Simulation summary

Task: estimate the r2SCAN result for hexagonal ScAlO₃ in P6₃/mmc.
Answer: pressure coefficient dν/dP of the highest optical mode at Γ 5.31 cm⁻¹ per GPa, mode Grüneisen parameter of the highest-frequency zone-center phonon 1.41, Raman pressure coefficient ∂ω/∂p (highest-frequency Raman line) 4.27 cm⁻¹ per GPa, min. mode Gruneisen parameter at Γ (wavenumbers over 50 cm⁻¹) 0.62, hydrostatic bulk modulus 213 GPa and highest Γ-point phonon frequency without LO–TO splitting 800 cm-1